Calculated properties

## ThGaAl in P-6m2, no. 187
r²SCAN results
magnetic moment: 0.00 μB per formula unit

## TiNbCo4 in F-43m, no. 216
PBEsol results
magnetic moment: 0.77 μB per formula unit